DFT results

| formula | symmetry | method | result |
|---|---|---|---|
| CrVO4-type InPO4 | Cmcm | DFT (PBEsol) | unit cell volume 292.8 Å³; number of formula units Z 4; volume per atom 12.20 Å³ |
| GaAlPSb | R3m | SevenNet-l3i5 (machine-learned potential) | unit cell volume (hexagonal axes) 304.6 Å³; number of formula units Z 3 |
| CuCoS₂ | R3m | r²SCAN+rVV10 | unit cell volume (hexagonal axes) 173.8 Å³; number of atoms in the cell 12 |
| Pd4Ag2MgZn | P4/mmm | DFT (PBEsol) | unit cell volume 119.7 Å³; number of atoms in the cell 8; volume per atom 14.97 Å³ |
| wurtzite MgS | P6₃mc | DFT (PBE) | unit cell volume (Z = 2) 92.28 Å³ |
| hexagonal Fe₂P | - | r2SCAN meta-GGA | unit cell volume 98.55 Å³; number of formula units Z 3 |
| AgHg₂BSe₃S | Pmn2₁ | r2SCAN meta-GGA | unit cell volume 372.3 Å³; number of formula units Z 2 |
| RbPbInCl₆ | P-31c | r²SCAN+rVV10 | unit cell volume 585.9 Å³; number of atoms in the cell 18 |
| NiFe | Pm-3m | EAM (force field) | unit cell volume 23.13 Å³; number of atoms in the cell 2 |
| BiScOS₂ | P4/nmm | r2SCAN meta-GGA | unit cell volume (10 atoms) 193.6 Å³ |
| Er₃Co₅Ni₆B₄ | P6/mmm | DFT (PBE) | unit cell volume 211.9 Å³; number of formula units Z 1; volume per atom 11.77 Å³ |
| ZrMoZn₆ | P4/mmm | MACE-MPA-0 (machine-learned potential) | unit cell volume 127.2 Å³; number of atoms in the cell 8 |
| TaRu2B2 | P31 | r2SCAN meta-GGA | unit cell volume 168.3 Å³; number of formula units Z 3; volume per atom 11.22 Å³ |
| Mn₂HF₃ | P-42₁m | r²SCAN+U | unit cell volume (Z = 4) 301.0 Å³ |
| davemaoite (CaSiO₃) | Pm-3m | r2SCAN meta-GGA | unit cell volume 45.53 Å³; number of formula units Z 1; volume per atom 9.107 Å³ |
| Li₃Se₄ | P-1 | r²SCAN+rVV10 | unit cell volume (14 atoms) 303.4 Å³ |
| Cu₂Zn₃Al | Fddd | r2SCAN meta-GGA | unit cell volume 627.4 Å³; number of formula units Z 8; volume per atom 13.07 Å³ |
| pseudobrookite Sc₂TiO₅ | - | r2SCAN meta-GGA | unit cell volume 399.6 Å³; number of atoms in the cell 32 |
| Sr₄ZnCrO₄(CO₃)₂ | C2 | r²SCAN+U+rVV10 | unit cell volume 463.0 Å³; number of formula units Z 2 |
| B₂NP | P3m1 | PET-OMat-S (machine-learned potential) | unit cell volume (Z = 1) 35.23 Å³; volume per atom 8.806 Å³ |
| ReO3-type WO₃ | - | PET-OMAD-S (machine-learned potential) | unit cell volume (Z = 1) 55.13 Å³ |
| SnSi₂O₆ | C2 | PW91 | unit cell volume (Z = 2) 268.0 Å³ |
| Mg₃BeTe₄ | P-43m | TM | unit cell volume (Z = 1) 240.6 Å³; volume per atom 30.08 Å³ |
| Zr₂TaSe₆ | R-3 | vdW-DF2 | unit cell volume (hexagonal axes) 736.3 Å³; number of formula units Z 3; volume per atom 27.27 Å³ |
| KC2N2Br | C2/m | DFT (PBEsol) | unit cell volume 290.0 Å³; number of formula units Z 2 |
| SrCaMnO₄ | I4mm | r²SCAN+U | unit cell volume 170.4 Å³; number of formula units Z 2 |
| TiPtSi | F-43m | r2SCAN meta-GGA | unit cell volume (12 atoms) 202.3 Å³ |
| Ca2Mg2Se3S | Amm2 | HSE06 hybrid DFT | unit cell volume 397.9 Å³; number of formula units Z 2 |
| Y2ZnHfO6 | C2/m | HSE06 hybrid DFT | unit cell volume (20 atoms) 251.6 Å³ |
| Ti₉N₁₀ | Cmmm | r2SCAN meta-GGA | unit cell volume (Z = 2) 372.4 Å³ |
| LaPtSi₂ | Cmcm | r2SCAN meta-GGA | unit cell volume 315.4 Å³; number of atoms in the cell 16 |
| Fe₄CoCu | P3m1 | r2SCAN meta-GGA | unit cell volume (6 atoms) 69.60 Å³ |